[r2SCAN with HSE06 band edges] Ag2Ti4O9 (C2/m), O vacancy, site 4i at 0.48 0 0.14, in equilibrium with the phases into which the crystal would decompose: midgap formation energy = 3.34 eV